Calculated properties

compound	symmetry	method	result
Sr2FeSi2O7	P-421m	r²SCAN+U	conventional cell volume 338.9 Å³; number of atoms in the cell 24
CsPbI3	Pm-3m	PET-OMAD-S (machine-learned potential)	cell volume V 243.3 Å³; number of formula units Z 1
rhombohedral NbTa₃S₈	R3̄m	HSE06+D3(BJ)	unit cell volume (hexagonal axes) 665.1 Å³; number of formula units Z 3
tetragonal In₂Ba₃O₅F₂	I4/mmm	DFT-PBE	unit-cell volume 425.0 Å³; number of atoms in the cell 24